Simulation summary

As measured, unstrained GaP (cubic, F-43m) has a band gap of 2.26 eV (300 K). GGA-PBE gives zinc-blende GaP ((001) biaxial strain, ε = -0.8%) a calculated band gap of 1.50 eV.
r²SCAN+rVV10 predicts that Hf2InC MAX phase (P63/mmc) has a spin polarisation of the current, negative for the minority spin of 0.0 %, a root-mean-square Fermi velocity of 7.14 10⁵ m/s, a lowest plasma frequency of any direction of 2.08 eV, a resistivity times mean free path of 20.1 10⁻¹⁶ Ω m², a resistivity times mean free path, along the best axis of 14.9 10⁻¹⁶ Ω m² and a resistivity times mean free path, along the worst axis of 66.2 10⁻¹⁶ Ω m².
optB88-vdW gives TaMo (Pm-3m) a density of states within about 0.2 eV of the Fermi level of 0.601 states/eV per atom.
r²SCAN+rVV10 gives TlAlTi2O6 (Cm) a density of 5.32 g/cm³ and a cohesive energy of 6.26 eV/atom.